First-principles data

ordered Sr₀.₂Ca₀.₈O in C2/m was studied in HSE06, where its calculated band gap equals 5.17 eV. Sc₂O₂S in P3̄m1 was studied in WC, where its calculated band gap equals 1.97 eV. Bi₁₅V₁₆SbO₆₄ in I4̄m2 was studied in HSE06, where its calculated band gap equals 3.51 eV. Within r²SCAN, AcZr2F11 in Ibam is found to have a calculated band gap of 6.78 eV.